Simulation summary

crystal	space group	theory	result
Zn2NI	P3m1	PET-OMAD-S+D3(BJ) (machine-learned potential)	volume of the unit cell 73.92 Å³; number of formula units Z 1
Fe2Co2Pd4As3P	Fmm2	PBEsol	volume of the unit cell 633.1 Å³; number of atoms in the cell 48
RuRhAl2	P4/mmm	LDA	unit-cell volume (4 atoms) 51.50 Å³; volume per atom 12.88 Å³
TiCl3F	I41/a	r²SCAN	volume of the conventional unit cell (80 atoms) 1998 Å³
TiPd3Si5	Imm2	PBEsol	unit cell volume (18 atoms) 288.5 Å³; volume per atom 16.03 Å³
BaZnO2	P3121	PET-OMat-S (machine-learned potential)	volume of the unit cell 210.8 Å³; number of formula units Z 3; volume per atom 17.57 Å³
MoZr2C3	P3m1	HSE06	unit cell volume 89.30 Å³; number of atoms in the cell 6; volume per atom 14.88 Å³
CoTe2	Pa-3	r²SCAN	cell volume 259.2 Å³; number of atoms in the cell 12